First-principles data

## BaTaNbO6 in Pmc21
r²SCAN results
energy above competing phases: 1 meV/atom